r2SCAN run on Pu2CaBa3O9 (P-3m1, no. 164) finished: Pu–O nearest-neighbor distance = 2.07 Å, Ca–O nearest-neighbor distance = 2.28 Å, Ba–O nearest-neighbor distance = 3.00 Å
r2SCAN run on Ca8Pd2In (C2/m) finished: Ca–Pd nearest-neighbor distance = 3.02 Å, Ca–In nearest-neighbor distance = 3.31 Å